Cs2CdSn3Se8 in P212121, Co on Sn's site, site 4a at 0.23 0.43 0.98, in the growth that favours it most by r2SCAN+rVV10 with HSE06 band edges -> formation energy with Fermi level in mid gap 1.51 eV
Sr$_{5}$Pt$_{2}$Ag$_{2}$ in Cmce by r2SCAN meta-GGA -> electrons per atom (filled shells, Pt 5d) 9.5, band centre from the Fermi level (filled shells, Pt 5d) -2.76 eV, electrons per atom (filled shells, Ag 4d) 9.9, band centre from the Fermi level (filled shells, Ag 4d) -5.04 eV
C$_{12}$H$_{9}$ClMnN$_{8}$ in P-1 by r2SCAN+rVV10 -> elastic constant (C11) 15.6 GPa, elastic constant (C12) 9.5 GPa, elastic constant (C13) 10.2 GPa, elastic constant (C22) 23.1 GPa, elastic constant (C23) 12.6 GPa, elastic constant (C33) 23.9 GPa
CuBe in Pm-3m by r2SCAN meta-GGA -> plasma energy 9.7 eV, root mean square Fermi speed 1.22 ×10⁶ m/s, states of both spins at Fermi level 0.23 per eV per atom, electron phonon coupling lambda 0.32, transport electron phonon coupling 0.36, phonon energy below which half of the transport coupling lies 21 meV
Se-As-Te glass (19 at.% As and 17.8 at.% Te, balance Se) by a learned potential -> density 4.514 g/cm³, number density 31.29 atoms/nm³, mean coordination 2.21
beta-protactinium trihydride by r2SCAN meta-GGA -> wavelength (dip in reflectance) 440 nm, reflectance (dip in reflectance) 26 %
IrInS in Pmn21 by TASK -> hole mass (harmonic mean over directions) 0.541 m_e
CaIn2S4 in Cccm, In vacancy by r2SCAN with HSE06 band edges -> transition level above valence band (+3/+2) 0.29 eV, transition level below conduction band (+3/+2) 2.82 eV, transition level above valence band (+2/+1) 0.86 eV, transition level below conduction band (+2/+1) 2.24 eV, transition level above valence band (+1/-1) 1.50 eV, transition level below conduction band (+1/-1) 1.61 eV
Na$_{2}$CuP$_{2}$O$_{7}$ in C2/c by r2SCAN shifted to the HSE06 gap -> onset of direct absorption at 1 per μm 4.33 eV, theoretical onset above band gap 0.02 eV, onset of direct absorption at 10 per μm 4.35 eV, direct absorption at 589 nm 0.00 per μm, efficiency of an ideal solar cell 0.5 μm thick by direct absorption 0.0 %
La2FeIr4Ge3 in P-4m2 by r2SCAN meta-GGA (remark: metallic, and in good metals electrons carry most of the heat) -> bulk over shear modulus 2.86, longitudinal sound speed 4.46 km/s, transverse sound speed 2.18 km/s, mean sound speed 2.45 km/s, Debye temperature 275 K, minimum lattice thermal conductivity 0.70 W/(m K)
melilite-type Eu$_{2}$MnSi$_{2}$O$_{7}$ by HSE06 hybrid DFT -> theoretical band gap 2.1 eV
CaAg$_{2}$Zn$_{2}$ in I4/mmm by r2SCAN meta-GGA -> volume 20 Å³ per atom
Ag$_{4}$SiGeS$_{6}$ in P1, +2% axial strain in the [100] direction by r2SCAN meta-GGA -> longest distance from S to its first shell of neighbours 2.627 Å, mean transverse strain -0.666 %
lead(II) telluride in P6$_{3}$/mmc by HSE06 hybrid DFT -> theoretical band gap 0.6 eV [experiment: PbTe (Fm-3m): band gap = 0.32 eV (298 K)]
trirutile iron tellurate by r2SCAN+U -> vibrational free energy (50 K) 73 meV/atom, vibrational free energy (100 K) 72 meV/atom, vibrational free energy (200 K) 65 meV/atom, vibrational free energy (298 K) 52 meV/atom, vibrational free energy (600 K) -24 meV/atom, vibrational free energy (1000 K) -180 meV/atom
WC-type zirconium monotelluride, +0.75% axial strain in the [11-20] direction by CHGNet 0.3.0 (machine-learned potential) (remark: doubtful: it relaxed to a cell whose proportions differ from the given one's by over 8%) -> lowest optical phonon at the zone centre (negative if imaginary) 114.2 cm⁻¹
Cd2Zn5S7 in R3m by Stillinger-Weber (force field) -> shear modulus (Hill average) 32.82 GPa, Young's modulus (Hill average) 86.81 GPa, elastic constant C11 132.3 GPa, elastic constant C12 57.29 GPa, elastic constant C13 56.14 GPa, elastic constant C33 130.5 GPa
Y3AsTe2 in Immm by r2SCAN+rVV10 -> formation energy -1.7 eV per atom
Ru(0001) on SiO2(100) (rutile structure) by r2SCAN+rVV10 (remark: this method failed a lab check: a work of adhesion's change between two substrates) -> work of separation 0.43 J/m², work of adhesion (at most twice the metal's surface energy) 0.43 J/m², contact angle 150 degrees
Zn$_{3}$In$_{2}$Se$_{6}$ in R3 by r2SCAN+rVV10 -> electron density of states mass 0.14 m_e, effective density of conduction states at 300 K 1.4e+18 per cm³, distance to the next conduction band 1.04 eV, hole mass 0.82 m_e, hole density of states mass 1.3 m_e, effective density of valence states at 300 K 3.6e+19 per cm³
RhAg$_{3}$Cu$_{4}$ in Pmm2 by PET-OMat-S (machine-learned potential) -> shear modulus (Hill average) 34.72 GPa, Young's modulus (Hill average) 95.35 GPa, Poisson's ratio (Hill average) 0.373, longitudinal speed of sound in a polycrystal 4.180 km/s, transverse speed of sound in a polycrystal 1.880 km/s, elastic Debye temperature 259.6 K
RaReF$_{6}$ in R-3m by r2SCAN meta-GGA -> site moments (Re) 1.48 μB, site moments (F) 0.07 μB
mercuric sulfide in P6$_{3}$/m by r2SCAN+rVV10 -> electrons per atom (filled shells, Hg 5d) 9.9, band centre from the valence band top (filled shells, Hg 5d) -6.78 eV, electrons per atom (filled shells, S 3p) 5.0, band centre from the valence band top (filled shells, S 3p) -2.86 eV
CaAgSn$_{3}$ in Cm by r2SCAN meta-GGA -> states at the Fermi level 0.27 per eV per atom